At the r2SCAN level, LiVO2(TeO3) (P2_12_12_1, no. 19) shows an elastic constant C11 of 59.7 GPa, an elastic constant C12 of 15.7 GPa, an elastic constant C13 of 27.8 GPa, an elastic constant C22 of 81.1 GPa, an elastic constant C23 of 27.7 GPa and an elastic constant C33 of 80.0 GPa.
According to r2SCAN+rVV10, Tl3As2Br9 (Cm, no. 8) has an E above hull of 0.0 meV per atom, an E_coh per atom of 2.58 eV/atom, a ρ of 5.66 g/cm^3 and a ΔEf with SOC of -0.645 eV/atom.
At the r2SCAN level, Zr2AlSn intermetallic (P2_1/m, no. 11) shows an elastic constant C46 of 27.8 GPa.
According to r2SCAN+rVV10 with HSE06 band edges, interstitial H in CdZnSe2 (Cm) (in the growth that favours it most) has a formation energy (EF = Eg/2) of 1.74 eV.
At the r2SCAN+D3(BJ) level, Sn3Si2 (Imm2) (-1% uniaxial strain along [010]) shows a near-Fermi-level density of states (DOS, window half-width ≈ 0.2 eV) of 0.042 states/eV per atom.
At the r2SCAN+SOC level, a vanadium substitutional on Hf in hafnium titanium nickel germanide (HfTiNi2Ge4) (P4mm, no. 99) (sublattice concentration 1/4) (remark: doubtful: it includes the strain energy of another functional's geometry) shows an energy of substitution of 1.51 eV.
At the r2SCAN level, LaMgPdCu (R3m) shows a position of the reflectivity dip of 460 nm and a reflectance at the dip of 42 %.
According to HSE06, HgPdP2O7 (C2/c, no. 15) has a theoretical band gap of 3.42 eV.
According to r2SCAN, against HSE06's band edges, a Hg substitutional on Ir in iridium silicide (Ir3Si5) (P2_1/c, no. 14) has a defect donor level below the conduction band edge of 0.19 eV, an energy of the defect's acceptor level (E_VBM = 0) of 1.30 eV and a deepest defect transition level, from the nearer of the VBM and CBM of 0.56 eV.
At the HSE06+D3 level, SnONH (Pnma, no. 62) shows a net spin moment of 0.00 μ_B/atom.
At the r2SCAN level, Mn2Ni3As (R-3m) shows a size of the Ni NMR quadrupolar coupling CQ of 11.1 MHz, a highest Ni NQR frequency of 6.06 MHz, a principal component of the electric field gradient at the arsenic site of -7.77 ×10²¹ V/m², an EFG asymmetry parameter η at the As site of 0.00, a size of the As NMR quadrupolar coupling CQ of 58.5 MHz and a highest As NQR frequency of 29.2 MHz.
At the SevenNet-0 (machine-learned potential) level, a (10-11)-oriented surface of nickel gold tin antimonide (Ni2AuSn2Sb2) (R-3m, no. 166) (3.7 Å thin film) shows a surface energy per unit area of 0.47 J/m².